Crystal & Method & Remark & Static dielectric constant \\
\hline
amorphous Sn75Zn15In10 oxide & DFT-r2SCAN & a learned potential made the glass & 15.297 \\
a-ZrO$_2$–HfO$_2$–SiO$_2$ (67 mol% ZrO$_2$, 25 mol% HfO$_2$, 8 mol% SiO$_2$) & DFT-r2SCAN & a learned potential made the glass & 20.2 \\
a-(Al$_2$O$_3$)$_{0.622}$(SiO$_2$)$_{0.319}$(P$_2$O$_5$)$_{0.059}$ & DFT-r2SCAN & a learned potential made the glass & 6.929 \\
a-(SiO$_2$)$_{0.742}$(Al$_2$O$_3$)$_{0.208}$(Li$_2$O)$_{0.05}$ & DFT-r2SCAN & a learned potential made the glass & 5.142 \\
a-(Al$_2$O$_3$)$_{0.59}$(Nb$_2$O$_5$)$_{0.41}$ & DFT-r2SCAN & a learned potential made the glass & 13.553 \\
a-Ge$_{22}$Sb$_{22}$Se$_{56}$ (at.%) & DFT-r2SCAN & a learned potential made the glass & 17.542 \\
a-HfO$_2$–SiO$_2$–ZrO$_2$ (65 mol% HfO$_2$, 30 mol% SiO$_2$, 5 mol% ZrO$_2$) & DFT-r2SCAN & a learned potential made the glass & 13.697 \\
amorphous Ta53Nb47 oxide & DFT-r2SCAN & a learned potential made the glass & 19.479 \\